First-principles data

With r²SCAN+rVV10, we obtain for R-3c FeBO3(0001) on P-3m1 HfS2(0001) a work of separation W_sep of 0.22 J/m2, a closest atomic contact across the interface of 2.86 Å and an interface dipole Δ of 0.08 eV.